DFT results

When Ba3Zr2Os2O12 in P-4m2 is calculated with r2SCAN, the volume of the conventional unit cell is 268.3 Å³, the number of atoms in the cell is 19 and the volume per atom is 14.12 Å³.
When monoclinic Ag2CrF8 in P21/c is calculated with r2SCAN, the volume of the conventional unit cell (Z = 2) is 340.3 Å³.
When orthorhombic CuInSb in Fmmm is calculated with PBEsol, the volume of the conventional unit cell (24 atoms) is 484.4 Å³.
When In6AlGaTe7S in Cm is calculated with PBEsol, the volume of the conventional unit cell is 949.4 Å³ and the number of formula units Z is 2.
We ran HISS on orthorhombic Sr4BiMoH4 in Cmmm and found that its volume of the conventional unit cell (20 atoms) is 472.7 Å³.
When sinoite (Si2ON2) is calculated with r2SCAN, the volume of the conventional unit cell is 237.4 Å³ and the number of atoms in the cell is 20.
When trigonal InAlP2 in P3m1 is calculated with r²SCAN+D3(BJ), the volume of the conventional unit cell is 90.91 Å³ and the number of atoms in the cell is 4.
When tetragonal SrCaZr2O6 in I-42m is calculated with PBEsol, the volume of the conventional unit cell is 265.6 Å³, the number of formula units Z is 2 and the volume per atom is 13.28 Å³.